Calculated properties

- V12SnGe3 in Pmmm: r²SCAN states at Fermi level with spin-orbit coupling 1.23 per eV per atom
- Sr2IrCuC in P4/mmm: r²SCAN states at Fermi level with spin-orbit coupling 0.35 per eV per atom
- Ba3Ag2Sn2 in C2/m: r²SCAN states at Fermi level with spin-orbit coupling 0.57 per eV per atom
- Ta5GaSn2 in I4/mcm: r²SCAN states at Fermi level with spin-orbit coupling 0.47 per eV per atom